- CoWP in Pnma, #62, (1 0 0)-oriented surface, outermost layer W, subsurface Co: DFT (r2SCAN) directionally averaged tensile surface stress 2.2 N/m
- columbite-type magnesium metavanadate, (1 0 0)-oriented surface, outermost layer O, subsurface V: DFT (r2SCAN) directionally averaged tensile surface stress -2.7 N/m
- AgPdBa<sub>6</sub> in P-31c, #163, (10-10)-oriented surface, outermost layer a half-occupied layer of Ba<sub>4</sub>Pd<sub>2</sub>, subsurface Ba<sub>4</sub>Ag: DFT (r2SCAN) directionally averaged tensile surface stress 0.1 N/m
- Ta3Al2C in P4132, (100) surface, ending in half a plane of TaC over Al: DFT (r2SCAN) directionally averaged tensile surface stress 2.2 N/m
- TeSe<sub>2</sub> in C2/m, #12, (0 0 1)-oriented surface, outermost layer a half-occupied layer of Te, subsurface Se: r2SCAN+rVV10 directionally averaged tensile surface stress -0.4 N/m
- Sb2S3 in C2/m, (20-1) surface, ending in Sb over Sb and S: r2SCAN+rVV10 directionally averaged tensile surface stress 0.2 N/m
- Ag<sub>2</sub>PdCa<sub>3</sub> in P4/mmm, #123, (1 0 1)-oriented surface, outermost layer CaAg, subsurface CaPd: DFT (r2SCAN) directionally averaged tensile surface stress -0.1 N/m
- RuNdAsO in P4/nmm, #129, (1 0 1)-oriented surface, outermost layer As, subsurface RuO: DFT (r2SCAN) directionally averaged tensile surface stress 1.3 N/m
- NiAs-type chromium(II) selenide, (10-11)-oriented surface, outermost layer a half-occupied layer of Cr, subsurface Se: DFT (r2SCAN) directionally averaged tensile surface stress 1.1 N/m
- Nb<sub>2</sub>ZrC<sub>2</sub> in Immm, #71, (1 0 3)-oriented surface, outermost layer Nb, subsurface ZrC<sub>2</sub>: DFT (r2SCAN) directionally averaged tensile surface stress 2.9 N/m
- FeYSi<sub>2</sub> in P2<sub>1</sub>/m, #11, (0 0 1)-oriented surface, outermost layer Si, subsurface Y: DFT (r2SCAN) directionally averaged tensile surface stress 0.3 N/m
- TiYSi in P4/nmm, #129, (1 0 0)-oriented surface, outermost layer TiYSi, subsurface TiYSi: DFT (r2SCAN) directionally averaged tensile surface stress 1.4 N/m
- In<sub>5</sub>IrYb in P4/mmm, #123, (1 0 0)-oriented surface, outermost layer a half-occupied layer of In, subsurface YbIrIn<sub>2</sub>: DFT (r2SCAN) directionally averaged tensile surface stress 1.2 N/m
- ZrFe2Si2 in I4/mmm, (001) surface, ending in half a plane of Zr over Si: DFT (r2SCAN) directionally averaged tensile surface stress 1.7 N/m
- MgRh6Al5 in Immm, (011) surface, ending in half a plane of Mg over Rh: DFT (r2SCAN) directionally averaged tensile surface stress 2.4 N/m
- PtPS<sub>4</sub> in P-1, #2, (1 0 1)-oriented surface, outermost layer S, subsurface S and 2 S: r2SCAN+rVV10 directionally averaged tensile surface stress 0.0 N/m